Simulation summary

Hf2TeSe3 (Cm) was studied in r2SCAN+D3(BJ), where its volume of the unit cell equals 322.2 Å³ and its number of formula units Z equals 2.
Within PBEsol, SnPb2SrTe4 (P2/m) is found to have a volume of the unit cell of 269.6 Å³ and a number of formula units Z of 1.
L12 LaSn3 (Pm-3m) was studied in MACE-MPA-0 (machine-learned potential), where its volume of the unit cell equals 110.6 Å³ and its number of atoms in the cell equals 4.
C6H10Cl4N4Pt (P-1) was studied in HSE06+D3, where its volume of the unit cell (Z = 1) equals 319.9 Å³.
CdAl2Ga6Pd6 (R-3) was studied in MACE-MPA-0 (machine-learned potential), where its volume of the unit cell (hexagonal axes) equals 768.6 Å³ and its number of atoms in the cell equals 45.
PdNiCuSb (Pmmm) was studied in SevenNet-0 (machine-learned potential), where its volume of the unit cell (Z = 1) equals 59.58 Å³ and its volume per atom equals 14.89 Å³.
Within PET-OMAD-S (machine-learned potential), ordered PbSnSe0.5S1.5 (Cmmm) is found to have a volume of the unit cell of 405.9 Å³ and a number of atoms in the cell of 16.
AlGe2TaO6 (P4/mmm) was studied in PBEsol, where its volume of the unit cell equals 114.2 Å³ and its number of formula units Z equals 1.
Within r2SCAN, IrCo (P6_3/mmc) is found to have a volume of the unit cell of 51.72 Å³ and a number of atoms in the cell of 4.
Within PBE, TiYGe (P4/nmm) is found to have a volume of the unit cell of 127.8 Å³ and a number of formula units Z of 2.
RbGaUCl6 (P-31c) was studied in r2SCAN+U, where its volume of the unit cell (Z = 2) equals 647.3 Å³.
Nb6Sc5MgO24 (P-1) was studied in r2SCAN, where its volume of the unit cell equals 835.2 Å³ and its number of formula units Z equals 2.